Simulation summary

r2SCAN meta-GGA predicts that monoclinic Ag1 Ba1 O8 Ru2 (space group C2/m, No. 12) has an energy above hull of 92 meV/atom, a cohesive energy of 4.54 eV/atom, a states at Fermi level of 0.45 per eV per atom, an unenhanced Sommerfeld coefficient of 12.6 mJ/(mol K²) and a density of 4.73 g/cm³.

r2SCAN meta-GGA gives hexagonal Mn1 N1 (space group P6<sub>3</sub>/mmc, No. 194) an energy above hull of 126 meV/atom, a cohesive energy of 4.47 eV/atom, a states at Fermi level of 0.38 per eV per atom, an unenhanced Sommerfeld coefficient of 1.80 mJ/(mol K²) and a density of 6.20 g/cm³.

r2SCAN meta-GGA predicts that tetragonal Ga3 Ir4 Mn1 Y2 (space group P-4m2, No. 115) has an energy above hull of 26 meV/atom, a cohesive energy of 5.61 eV/atom, a states at Fermi level of 0.36 per eV per atom, an unenhanced Sommerfeld coefficient of 8.6 mJ/(mol K²), a density of 11.21 g/cm³ and a formation energy with spin-orbit coupling of -0.745 eV/atom.

r2SCAN meta-GGA gives hexagonal Ga3 Mg2 Rh1 (space group P6<sub>3</sub>/mmc, No. 194) an energy above hull of 8 meV/atom, a cohesive energy of 3.33 eV/atom, a states at Fermi level of 0.35 per eV per atom, an unenhanced Sommerfeld coefficient of 4.98 mJ/(mol K²) and a density of 6.10 g/cm³.